Simulation summary

[hybrid DFT (HSE06)] InMg2Rh3 (Cmmm), uniaxial strain ∥ [100]: -1.5%: density of states within about 0.2 eV of the Fermi level = 0.316 states/eV per atom, energy relative to the unstrained cell = 2.027 meV/atom, uniaxial stress, positive in tension = -2.949 GPa
[DFT (r2SCAN)] antiperovskite Co3NZn, (111) slab: work function = 5.24 eV
[DFT (r2SCAN)] EuMg2 (P6_3/mmc): plasma frequency = 2.34 eV, rms Fermi velocity = 3.09 ×10⁵ m/s, resistivity times mean free path = 29.9 ×10⁻¹⁶ Ω m², lowest plasma frequency = 2.07 eV, highest plasma frequency = 2.47 eV, resistivity times mean free path along best axis = 26.9 ×10⁻¹⁶ Ω m²
[r²SCAN+rVV10] Ba8NS3Se3 (R-3m): mean Bader charge (Ba) = 1.38 e, mean Bader charge (N) = -1.88 e, mean Bader charge (Se) = -1.44 e, mean Bader charge (S) = -1.48 e
[DFT (r2SCAN)] AsCeGd (I4/mmm): net magnetic moment = 2.27 μB/atom
[r²SCAN+rVV10] BiLa2Mg (P4/mmm): states at the Fermi level = 0.22 per eV per atom
[DFT (r2SCAN)] GeIO6Rb (P312), at T = 300 K: cubic forces at classical thermal displacements percent of harmonic = 12, four phonon percent of heat carrying phonons scattering = 11, tunnelling percent of conductivity = 2
[HSE06 with r²SCAN's spin-orbit shift] MoSTe/MoTeS van der Waals heterostructure (remark: unreliable, as it has next to no gap): calculated lower sheet's gap = 1.49 eV, calculated upper sheet's gap = 1.49 eV
[r²SCAN+rVV10] CsNbPbS4 (P2_1/m): energy above hull = 25 meV/atom, cohesive energy = 4.40 eV/atom, density = 4.31 g/cm³, formation energy with spin-orbit coupling = -1.081 eV/atom
[DFT (r2SCAN)] CdCo2F6 (P-31m), (10-10) slab, 4.5-Å-thick slab: surface energy = 0.87 J/m2
[DFT (r2SCAN)] Mg2Sc5 (I4/mmm): field gradient Vzz (Mg) = -0.13 ×10²¹ V/m², field gradient's asymmetry (Mg) = 0.00, quadrupole coupling size (Mg) = 0.635 MHz, highest NQR line (Mg) = 0.190 MHz
[r²SCAN+D3(BJ)] W2S2SeTe (P3m1): lattice constant a = 3.286 Å, lattice constant c = 12.95 Å, density = 8.752 g/cm³, mean distance to the nearest neighbour = 2.486 Å, shortest distance from Te to its first shell of neighbours = 2.703 Å, longest distance from Te to its first shell of neighbours = 2.703 Å
[DFT (r2SCAN)] NaCa2C3H (P4/mbm): mean electron effective mass = 0.94 m_e
[DFT (r2SCAN)] ReRh3 (P6_3/mmc): density of states within about 0.2 eV of the Fermi level = 1.079 states/eV per atom
[isotropic Eliashberg theory in r²SCAN] Zr2Nb2C3O (R-3m): superconducting temperature by isotropic Eliashberg theory in r2SCAN = 9.9 K
[DFT (r2SCAN)] O5SiY2 (Pnma): isochoric specific heat at 298 K = 0.506 J/(g K)